Fr2SbH [Cmcm, No. 63]; the RPA on the volume (on r2SCAN's orbitals); volume by the RPA: 39.55 Å³ per atom